First-principles data

With r2SCAN meta-GGA, we obtain for Pt12Zn3Ga in P4/mmm a mean Bader charge on platinum atoms of -0.29 e, a mean Bader charge on zinc atoms of 0.81 e and a mean Bader charge on gallium atoms of 1.01 e.

Calculations on Fe2PdPt3 in No. 70 with r2SCAN meta-GGA yield a density of states at the Fermi energy of 0.53 per eV per atom.

Calculations on La4SnBiTe2 in P2/m with r2SCAN+rVV10 yield an interband part of Im ε(ω) at a photon energy of 0.5 eV of 0.98, an interband part of Im ε(ω) at a photon energy of 0.75 eV of 1.1, an interband part of Im ε(ω) at a photon energy of 1 eV of 3.9, an interband part of Im ε(ω) at a photon energy of 1.25 eV of 8.0, an interband part of Im ε(ω) at a photon energy of 1.5 eV of 8.6 and an interband part of Im ε(ω) at a photon energy of 2 eV of 8.9.

Calculations on Ag2HgSnTe2S2 in No. 5 with r2SCAN+rVV10 yield a volume per atom of 28.2 A^3/atom.

With r2SCAN+rVV10, we obtain for C3H10CdCl3N in Pnma a C 2p electron count per atom (filled states) of 3.1, an occupied C 2p band centre relative to the VBM of -4.23 eV, a Cl 3p electron count per atom (filled states) of 5.7 and an occupied Cl 3p band centre relative to the VBM of -0.92 eV.

With r2SCAN meta-GGA, we obtain for CaFeAl11 in No. 12 an unscreened plasma frequency of 4.08 eV, a √⟨v_F²⟩ of 5.14 ×10⁵ m/s, a figure of merit ρ_0λ of 17.1 ×10⁻¹⁶ Ω m², a ħω_p,min of 3.07 eV, a maximum Drude plasma frequency of 4.50 eV and an electrical resistivity times electron mean free path (ρ·λ) for transport along the best axis of 14.2 ×10⁻¹⁶ Ω m².

With r2SCAN+rVV10, we obtain for SmRh(110) on Ga7Te10(01-12) a minimum interfacial distance of 2.40 Å and a dipole potential step across the interface of -1.34 eV.

With r2SCAN+rVV10 with HSE06 band edges, we obtain for a Te interstitial in Ba2CaTe3 in No. 164 (at the chemical potential limit most favorable to the defect) a ΔE_f(q = +2) with the Fermi energy at the VBM of 0.55 eV, a ΔE_f(q = +1) with the Fermi energy at the VBM of 0.61 eV and a ΔE_f(q = 0) with the Fermi energy at the VBM of 0.82 eV.

With r2SCAN meta-GGA, we obtain for a (010) slab of Nb2BN in No. 63 a surface energy σ of 1.69 J m-2.

Calculations on BiRhTiO6 in P312 (at 300 K) with r2SCAN meta-GGA (remark: metallic, and in good metals electrons carry most of the heat; the lattice part leaves out scattering by electrons, so may be too high) yield a lattice thermal conductivity of 5.4 W/(m·K), an isotopically pure lattice thermal conductivity of 5.4 W/(m·K), a lattice thermal conductivity at a crystallite size of 100 nm of 3.7 W/(m·K), a lattice thermal diffusivity α_L of 2.0 mm²/s, an isochoric heat capacity Cv of 2.75 MJ/(m³ K) and a heat-capacity-weighted anharmonic phonon linewidth as a percentage of frequency of 2.3.

Calculations on La4PSe3 in No. 65 with r2SCAN+rVV10 yield a shear modulus of elasticity of 40.6 GPa, an elastic modulus of 103 GPa, a Poisson's ratio (μ) of 0.27, a density ρ of 6.10 g cm⁻³, a K of 75.2 GPa and a universal anisotropic index of 1.9.

Calculations on Ga2Al2P3As in No. 25 with PET-OMat-S (machine-learned potential) yield a volume per atom of 21.5 A^3/atom.